DFT results

| Compound | Space group | Method | Result |
|---|---|---|---|
| monoclinic NaInAs | C2/m | SevenNet-0 (machine-learned potential) | cell volume (Z = 4) 333.1 Å³ |
| tetragonal Sr$_2$Pd$_4$As$_3$ | I$\bar{4}$m2 | r2SCAN | conventional cell volume (Z = 2) 374.8 Å³ |
| rhombohedral OsPtAg | R$\bar{3}$m | r2SCAN | cell volume V (hexagonal axes, 18 atoms) 276.5 Å³ |
| tetragonal Cs$_2$Br | P4$_2$/mnm | r2SCAN | volume of the unit cell 410.3 Å³; number of formula units Z 2 |